Computed values

Calculations on Zr5Rh in P4/mmm with DFT-r2SCAN yield a formation energy relative to the convex hull of 31 meV/atom, an atomization energy per atom of 5.91 eV per atom, a N(E_F) of 1.01 per eV per atom, a γ_band of 14.34 mJ/(mol K²) and a theoretical density of 7.26 g/cm3.
With DFT-r2SCAN, we obtain for MgZr2Nb in P4/mmm a formation energy relative to the convex hull of 74 meV/atom, an atomization energy per atom of 4.82 eV per atom, a N(E_F) of 0.98 per eV per atom, a γ_band of 9.24 mJ/(mol K²) and a theoretical density of 5.81 g/cm3.